[r2SCAN disordered spins] NiAs-type manganese monoantimonide [P6_3/mmc], transition: Curie: mean-field estimate of the Curie point from a disordered-spin calculation = 885 K